| compound | space group | system | theory | result |
|---|---|---|---|---|
| Co3CrO8 | C2/m, No. 12 | - | r²SCAN+U+rVV10 | Curie-Weiss temperature θCW 71 K |
| AgCl4Li3 | R3m, No. 160 | - | evGW@r²SCAN | calculated bandgap 6.0 eV |
| Bi2Ge3Te6 | R-3m, No. 166 | holes in the valence band | HSE06+SOC | thermoelectric power at 600 K and a carrier density of 1e+18 cm⁻³ 168 uV/K; thermoelectric power at 600 K and a carrier density of 1e+19 cm⁻³ 310 uV/K; thermoelectric power at 600 K and a carrier density of 1e+20 cm⁻³ 240 uV/K |
| Ge6Sn3SiC6 | Pm | - | PET-OMat-S+D3(BJ) (machine-learned potential) | polycrystalline shear modulus in the Voigt-Reuss-Hill approximation 82.96 GPa; Young's modulus (Voigt–Reuss–Hill average) 201.8 GPa; Γ-point frequency of the computational cell's topmost phonon branch 680.6 cm^-1; mixing energy relative to Ge3Si2C3 and Ge3Sn2C3 in the Fmm2 structure 7.767 meV per atom; ν_VRH 0.216; Vickers hardness predicted by an empirical model 12.53 GPa |
| CaSn | Cmcm | (100) surface | r2SCAN | r2SCAN-calculated energy of nondissociative adsorption of NH3 -0.92 eV |
| Ag2Se2SnTe (1 0 0) surface | Cmc21, No. 36 | - | r²SCAN+rVV10 | surface ionization energy 5.4 eV |
| HfIrGa2 | Cmcm | - | r2SCAN | Hf 5d partial density of states at the Fermi level per eV per Hf atom 0.58; Ir 5d partial density of states at the Fermi level per eV per Ir atom 0.35; Ga 4s partial density of states at the Fermi level per eV per Ga atom 0.015; Ga 4p partial density of states at the Fermi level per eV per Ga atom 0.17 |
| Cu12Li3Si4 | I-43d, No. 220 | - | r2SCAN | crystal density 6.68 g/cm3; decomposition energy (negative if stable) 35 meV per atom; E_coh per atom 3.83 eV/atom; DOS at EF 0.23 per eV per atom |